Computed values

According to r2SCAN, SrCaLa2Ni [P4/mmm, tetragonal] has a field gradient Vzz (Ni) of -11.0 ×10²¹ V/m², a field gradient's asymmetry (Ni) of 0.00, a quadrupole coupling size (Ni) of 42.9 MHz and a highest NQR line (Ni) of 21.4 MHz.